Computed values

LaHCl2 (space group P63/mmc) by r²SCAN+rVV10 -> theoretical band gap 4.64 eV
Au2Zn2In intermetallic (space group I4/mmm) by r2SCAN -> resistivity times mean free path along worst axis 12.3 ×10⁻¹⁶ Ω m²
Ag3InHfO5 (space group Cm) by r2SCAN -> energy of formation -1.57 eV/atom
Y4GaSi3 (space group Pmm2) by r2SCAN -> states at the Fermi level per eV per atom of its element (Y 4d) 0.74, states at the Fermi level per eV per atom of its element (Ga 4s) 0.011, states at the Fermi level per eV per atom of its element (Ga 4p) 0.24, states at the Fermi level per eV per atom of its element (Si 3p) 0.15